SrNi2Si in Pmmn / r²SCAN / Si rms displacement from equilibrium along a, ⟨u_a²⟩^(1/2), at 298 K: 0.072 angstrom / root-mean-square displacement of silicon atoms along b at 298 K: 0.080 angstrom / Si c-axis RMS displacement at 298 K: 0.107 angstrom
rhombohedral Cr8Cu3S16Sn in R3m / r²SCAN / Cu c-axis RMS displacement at 298 K: 0.096 angstrom / rms displacement of Cu perpendicular to c at 298 K: 0.096 angstrom / Cr c-axis RMS displacement at 298 K: 0.077 angstrom / rms displacement of Cr perpendicular to c at 298 K: 0.076 angstrom / Sn c-axis RMS displacement at 298 K: 0.079 angstrom / rms displacement of Sn perpendicular to c at 298 K: 0.079 angstrom
orthorhombic InKO6Se2 in Pnma / r²SCAN / Se rms displacement from equilibrium along a, ⟨u_a²⟩^(1/2), at 298 K: 0.093 angstrom / root-mean-square displacement of selenium atoms along b at 298 K: 0.088 angstrom / Se c-axis RMS displacement at 298 K: 0.109 angstrom / O rms displacement from equilibrium along a, ⟨u_a²⟩^(1/2), at 298 K: 0.124 angstrom / root-mean-square displacement of oxygen atoms along b at 298 K: 0.110 angstrom / O c-axis RMS displacement at 298 K: 0.133 angstrom
TiNiSi-type CoMnSi / r²SCAN / Si rms displacement from equilibrium along a, ⟨u_a²⟩^(1/2), at 298 K: 0.071 angstrom / root-mean-square displacement of silicon atoms along b at 298 K: 0.061 angstrom / Si c-axis RMS displacement at 298 K: 0.069 angstrom
monoclinic Cr2S4Zr in C2/m / r²SCAN / Cr rms displacement from equilibrium along a, ⟨u_a²⟩^(1/2), at 298 K: 0.078 angstrom / root-mean-square displacement of chromium atoms along b at 298 K: 0.079 angstrom / Cr c-axis RMS displacement at 298 K: 0.077 angstrom / Zr rms displacement from equilibrium along a, ⟨u_a²⟩^(1/2), at 298 K: 0.070 angstrom / root-mean-square displacement of zirconium atoms along b at 298 K: 0.079 angstrom / Zr c-axis RMS displacement at 298 K: 0.081 angstrom
trigonal BaO6PdW in P312 / r²SCAN / Ba c-axis RMS displacement at 298 K: 0.085 angstrom / rms displacement of Ba perpendicular to c at 298 K: 0.112 angstrom / Pd c-axis RMS displacement at 298 K: 0.091 angstrom / rms displacement of Pd perpendicular to c at 298 K: 0.072 angstrom / W c-axis RMS displacement at 298 K: 0.093 angstrom / rms displacement of W perpendicular to c at 298 K: 0.073 angstrom
orthorhombic O4SrU / r²SCAN / Sr rms displacement from equilibrium along a, ⟨u_a²⟩^(1/2), at 298 K: 0.093 angstrom / root-mean-square displacement of strontium atoms along b at 298 K: 0.099 angstrom / Sr c-axis RMS displacement at 298 K: 0.107 angstrom / U rms displacement from equilibrium along a, ⟨u_a²⟩^(1/2), at 298 K: 0.072 angstrom / root-mean-square displacement of uranium atoms along b at 298 K: 0.067 angstrom / U c-axis RMS displacement at 298 K: 0.063 angstrom
monoclinic F2FeO2Sb in C2/c / r²SCAN+U / Fe rms displacement from equilibrium along a, ⟨u_a²⟩^(1/2), at 298 K: 0.066 angstrom / root-mean-square displacement of iron atoms along b at 298 K: 0.072 angstrom / Fe c-axis RMS displacement at 298 K: 0.070 angstrom / Sb rms displacement from equilibrium along a, ⟨u_a²⟩^(1/2), at 298 K: 0.075 angstrom / root-mean-square displacement of antimony atoms along b at 298 K: 0.076 angstrom / Sb c-axis RMS displacement at 298 K: 0.083 angstrom